Simulation summary

Calculations on the H interstitial (H_i) in YCuTe2 (space group P3m1, trigonal) (growth conditions giving the lowest defect formation energy) with r2SCAN+rVV10 with HSE06 band edges yield a defect formation enthalpy with the Fermi energy at midgap of 1.45 eV.
Calculations on n-type carriers in Sn3TeS8 (space group R-3m, rhombohedral) with HSE06 + SOC yield a 600 K Seebeck coefficient when doped to 1e+18 carriers per cubic centimeter of -536 μV K⁻¹, a 600 K Seebeck coefficient when doped to 1e+19 carriers per cubic centimeter of -340 μV K⁻¹, a 600 K Seebeck coefficient when doped to 1e+20 carriers per cubic centimeter of -157 μV K⁻¹ and a 600 K Seebeck coefficient when doped to 1e+21 carriers per cubic centimeter of -50 μV K⁻¹.